Computed values

Calculations on Ce2Si7 (space group #65) with DFT-r2SCAN yield a volume of the unit cell (18 atoms) of 310.9 Å³.
With DFT-PBEsol, we obtain for CePdCd (space group #189) a volume of the unit cell of 195.7 Å³ and a number of atoms in the cell of 9.
Calculations on Ga2PCl (space group P3m1) with rev-vdW-DF2 yield a cell volume of 430.4 Å³, a number of formula units Z of 4 and a volume per atom of 26.90 Å³.
With DFT-PBEsol, we obtain for CaSnO3 (space group Imma) a unit cell volume of 251.4 Å³ and a number of atoms in the cell of 20.
Calculations on Ag4Cu3F10 (space group I4/mmm) with DFT-r2SCAN yield a unit-cell volume (Z = 2) of 434.5 Å³.
With r²SCAN0, we obtain for Cu2TlBSe4 (space group #82) a volume of the conventional unit cell of 333.3 Å³ and a number of formula units Z of 2.
With r²SCAN+U+rVV10, we obtain for CrVO4-III a unit cell volume of 272.4 Å³ and a number of formula units Z of 4.
With DFT-HSE06, we obtain for Ca3IrC4 (space group #12) a cell volume V of 259.3 Å³ and a number of formula units Z of 2.
Calculations on CaMgO4 (space group #14) with DFT-r2SCAN yield a cell volume V of 133.1 Å³ and a number of atoms in the cell of 12.
With r²SCAN+rVV10, we obtain for NbVTe2Cl6O2F8 (space group #8) a unit cell volume (40 atoms) of 727.6 Å³ and a volume per atom of 18.19 Å³.
With DFT-PBEsol, we obtain for GaNbO4 (space group #82) a unit cell volume of 299.5 Å³ and a number of formula units Z of 2.
Calculations on Al3BN2P2 (space group #115) with DFT-HSE06 yield a unit cell volume (Z = 1) of 102.5 Å³.
Calculations on Ba2ZrVS6 (space group #164) with DFT-PBE yield a volume of the unit cell (10 atoms) of 241.4 Å³.
Calculations on La3MnN3 (space group #63) with DFT-r2SCAN yield a volume of the unit cell of 501.2 Å³ and a number of formula units Z of 4.
With rev-vdW-DF2, we obtain for Tl2SnF2Br3Cl (space group #8) a unit cell volume (Z = 2) of 486.4 Å³.
Calculations on MgZn4Se2Te3 (space group #160) with DFT-PBEsol yield a unit cell volume (hexagonal axes, 30 atoms) of 798.5 Å³.